Calculated properties

Calculations on monoclinic InB₃O₆ in C2, No. 5 with HSE yield a magnetic moment of 0.00 μB per formula unit.